[r2SCAN+rVV10] La8NTe3S3 [R-3m]: DOS at the Fermi level = 0.33 per eV per atom
[r2SCAN+rVV10] GaSbTe3 [P21/m]: stiffness coefficient c46 = -1.7 GPa
[r2SCAN+U] MnBiTeO6 [P2_1/c]: maximum spin moment within an atomic sphere = 3.32 μB, energy by which the best altermagnetic configuration is favored over the best non-altermagnetic one = -0.9 meV per magnetic atom
[r2SCAN with HSE06 band edges] ordered Sr0.2Ca0.8O [C2/m], Mn substituting for Ca (MnCa), Wyckoff site 4i, x = 0.4, y = 0, z = 0.6: N_unpaired (q = +2) = 3, N_unpaired (q = +1) = 4, N_unpaired (q = 0) = 5
[HSE06] PaNi3O6 [R3]: calculated band gap Eg = 1.49 eV
[r²SCAN] FeInCaF6 [P3m1]: E_form = -2.83 eV atom⁻¹
[r²SCAN] Rh2Ca [P6_3/mmc]: ρλ along the worst axis = 17.0 ×10⁻¹⁶ Ω m²
[r2SCAN with HSE06 band edges] interface between Li and GaAs(110) (remark: this method failed a lab check: a barrier's change between two contacts on one III–V crystal; this method failed a lab check: a barrier's change between two nitrides or other such compounds on Si or Ge): electron injection barrier = 0.500 eV, hole injection barrier = 0.725 eV
[r²SCAN] Sn3GaPt2Ca2 [Cm]: stiffness coefficient c11 = 99.2 GPa, stiffness coefficient c12 = 46.7 GPa, stiffness coefficient c13 = 32.3 GPa, stiffness coefficient c22 = 147 GPa, stiffness coefficient c23 = 87.1 GPa, stiffness coefficient c33 = 105 GPa
[r2SCAN shifted to the HSE06 gap] BaRh2(SeO3)4 [P2/c]: photon energy at which the direct absorption coefficient reaches 1 μm⁻¹ = 3.58 eV, calculated absorption onset relative to the band gap = 0.18 eV, photon energy at which the direct absorption coefficient reaches 10 μm⁻¹ = 3.80 eV, direct absorption coefficient at 589 nm = 0.00 per μm, limiting efficiency of a 0.5-micrometre-thick solar cell based on the direct absorption spectrum = 1.0 %
[r²SCAN] ZrTi4N6 [Cmcm], (130) surface: vacuum work function = 3.10 eV
[r²SCAN] Sr2Pt4Zn3Ga [P-4m2]: stiffness coefficient c11 = 140 GPa, stiffness coefficient c12 = 60.1 GPa, stiffness coefficient c13 = 95.5 GPa, stiffness coefficient c33 = 146 GPa, stiffness coefficient c44 = 32.2 GPa, stiffness coefficient c66 = 18.1 GPa
[r2SCAN+D3(BJ)] SnNb2SSe5 [P3m1]: mass per unit volume = 5.901 g/cc, ⟨dNN⟩ = 2.605 Å, a-axis length = 3.591 Å, lattice parameter c = 18.43 Å, average distance from the Nb site to its 6 nearest neighbors = 2.593 Å
[HSE06] V2CuO6 [P-1], (011) facet, O-terminated, with V beneath, from the bulk band edges: surface IP = 9.73 eV
[HSE06] MnTi2NbO8 [Cmmm]: calculated minimum direct band gap = 2.79 eV
[r2SCAN with HSE06 band edges] IrSbTe [P2_13], I substituting for Te (ITe), defect formation energy minimized over growth conditions (remark: further charges may be stable): formation energy E_f of the defect with charge +1 for a Fermi level at the top of the valence band = 0.74 eV, formation energy E_f of the defect with charge 0 for a Fermi level at the top of the valence band = 1.97 eV
[r2SCAN, against HSE06's band edges] Si, substitutional Cd atom (CdSi): ionisation energy of the defect's deepest level with respect to the closer band edge = 0.47 eV
[r2SCAN with HSE06 band edges] interface between NbNi3 and CdZnTe2(001) (remark: this method failed its lab check): electron injection barrier = 0.86 eV, hole injection barrier = 0.62 eV
[r²SCAN] In2Ag2GeS6 [Cc], at T = 300 K: intragrain lattice thermal conductivity along a for a grain size of 100 nm = 0.51 W/mK, grain-interior phonon thermal conductivity parallel to b at 100 nm grain size = 0.39 W/mK, phonon thermal conductivity in the c direction inside one 100 nm grain = 0.51 W/mK
[r²SCAN] PbCd3Se4 [Pm-3m] (remark: doubtful: the cell and its end members may not have kept one structure): energy of mixing ΔE_mix (reference states: PbSe and CdSe, both in space group Fm-3m) = 47.07 meV atom⁻¹
[r²SCAN] Zr4N3S [P6_3/mmc]: real part ε1 of the complex permittivity for 633 nm light = -12, ε″(633 nm) = 25
[r²SCAN] ordered Ge0.125Si0.875O2 [P3_121]: shear modulus = 40.9 GPa, modulus of elasticity = 91.8 GPa, transverse contraction ratio = 0.12, mass per unit volume = 2.86 g/cc, incompressibility K = 40.0 GPa, universal anisotropy factor AU = 0.90
[r²SCAN] AlPd2Mg [P4/mmm]: ρλ along the worst axis = 9.82 ×10⁻¹⁶ Ω m²
[r2SCAN+rVV10] Ba3TeSe2 [P-3m1], at T = 600 K: intragrain lattice thermal conductivity along a for a grain size of 100 nm = 1.9 W/mK, grain-interior phonon thermal conductivity parallel to b at 100 nm grain size = 1.9 W/mK, phonon thermal conductivity in the c direction inside one 100 nm grain = 2.0 W/mK